1. ilmenite NaBiO$_3$ [R$\bar{3}$, no. 148]: DFT (r2SCAN) conventional cell volume (hexagonal axes) 432.0 Å³, number of atoms in the cell 30, volume per atom 14.40 Å³
2. Sc$_3$In$_2$N$_5$ [C2/m, no. 12]: DFT-PBE conventional cell volume 242.4 Å³, number of formula units Z 2
3. CoRh$_2$Ni$_3$Zn$_6$ [Immm, no. 71]: SOGGA conventional cell volume (24 atoms) 286.6 Å³
4. CaMg [Pm-3m]: BLYP conventional cell volume 63.16 Å³, number of formula units Z 1
5. SrTa2O6 [C2/m]: DFT-PBEsol conventional cell volume 263.4 Å³, number of formula units Z 2, volume per atom 14.64 Å³
6. ZrNbMoRu [F$\bar{4}$3m, no. 216]: DFT (r2SCAN) conventional cell volume (Z = 4) 270.5 Å³
7. WO3 [P-421m]: revPBE conventional cell volume 231.7 Å³, number of atoms in the cell 16
8. ZrVS$_2$ [P6$_3$/mmc, no. 194]: DFT (r2SCAN) conventional cell volume 134.0 Å³, number of atoms in the cell 8, volume per atom 16.75 Å³
9. BaNb$_2$O$_6$ [Pmma, no. 51]: r²SCANh conventional cell volume (Z = 2) 252.0 Å³, volume per atom 14.00 Å³
10. HfTi$_2$N$_2$O [I4mm, no. 107]: MACE-MPA-0 (machine-learned potential) conventional cell volume (12 atoms) 127.8 Å³, volume per atom 10.65 Å³
11. Sc$_5$W$_2$C$_7$ [Cmmm, no. 65]: DFT (r2SCAN) conventional cell volume 351.1 Å³, number of formula units Z 2, volume per atom 12.54 Å³
12. BaLaPd$_2$As$_2$ [P$\bar{3}$m1, no. 164]: DFT (LDA) conventional cell volume (6 atoms) 137.9 Å³, volume per atom 22.98 Å³
13. BaSrLaNbO$_6$ [Cm, no. 8]: HISS conventional cell volume 308.9 Å³, number of formula units Z 2, volume per atom 15.44 Å³
14. LiYI$_4$ [P2$_1$/m, no. 11]: rev-vdW-DF2 conventional cell volume 446.5 Å³, number of formula units Z 2
15. WP [P6$_3$/mmc, no. 194]: DFT (r2SCAN) conventional cell volume (4 atoms) 57.77 Å³
16. FeMnPtPd$_2$Ni$_3$ [Pm, no. 6]: r²SCAN+rVV10 conventional cell volume 103.7 Å³, number of atoms in the cell 8
17. AcNiO2F [I4/mcm]: r²SCAN+U conventional cell volume 257.0 Å³, number of formula units Z 4
18. Sr$_2$Ga$_2$O$_5$ [Ima2, no. 46]: DFT (r2SCAN) conventional cell volume (36 atoms) 477.0 Å³, volume per atom 13.25 Å³
19. Ba2SnTiO6 [Amm2]: DFT-PBE conventional cell volume (20 atoms) 283.5 Å³
20. MgPd5Te [P4/mmm]: DFT-PBEsol conventional cell volume (Z = 1) 116.0 Å³, volume per atom 16.58 Å³
21. Ga$_2$Al$_3$As$_2$Sb$_3$ [Cm, no. 8]: DFT-PBE conventional cell volume 548.8 Å³, number of atoms in the cell 20
22. elpasolite Rb2KGaF6 [Fm-3m]: DFT-PBEsol conventional cell volume 680.5 Å³, number of atoms in the cell 40
23. Sc$_2$In$_2$O [R$\bar{3}$m, no. 166]: DFT-PBEsol conventional cell volume (hexagonal axes, 15 atoms) 273.7 Å³
24. PtIr$_2$Si$_2$ [P$\bar{3}$m1, no. 164]: PET-OMat-S (machine-learned potential) conventional cell volume 74.50 Å³, number of atoms in the cell 5